formula; space group; case; method; result
Al1 Pt1 Zn2; P63/mmc; neutral Pt(Zn) defect, supercell of 32 atoms; MN12-L; density of electronic states g(E) within roughly 0.4 eV on either side of the Fermi level 0.247 states/eV per atom
Cu3AsS2Se2; Fmm2; P substituting for As, 1 in 4; HSE06; density of electronic states g(E) within roughly 0.4 eV on either side of the Fermi level 0.041 states/eV per atom
Ni1 Sn2; Fm-3m; -; TM; density of electronic states g(E) within roughly 0.4 eV on either side of the Fermi level 0.439 states/eV per atom
Ag1 Au2 Mn1 S4; I-42m; -; HSE06; "density of electronic states g(E) within roughly 0.4 eV on either side of the Fermi level 0.409 states/eV per atom; spin polarization P close to the Fermi level 52.53 %; highest Γ-point phonon frequency of the simulation cell 298.4 cm⁻¹; largest atomic spin magnetic moment 4.117 μ_B"
Nb1 O8 Ti1 V2; P2/m; pressure: 2.5 GPa; LAK; "density of electronic states g(E) within roughly 0.4 eV on either side of the Fermi level 0.303 states/eV per atom; spin polarization P close to the Fermi level 94.75 %; largest atomic spin magnetic moment 1.436 μ_B"
CrIn2Se2S2; Imma; spins alternating (110) planes; HSE06; "density of electronic states g(E) within roughly 0.4 eV on either side of the Fermi level 0.110 states/eV per atom; largest atomic spin magnetic moment 3.509 μ_B"
C1 Hf2; Fd-3m; -; MS-PBEl; density of electronic states g(E) within roughly 0.4 eV on either side of the Fermi level 0.363 states/eV per atom
As1 Np1 S1; P4/nmm; -; r²SCAN; "density of electronic states g(E) within roughly 0.4 eV on either side of the Fermi level 0.706 states/eV per atom; spin polarization P close to the Fermi level 66.30 %; largest atomic spin magnetic moment 3.653 μ_B"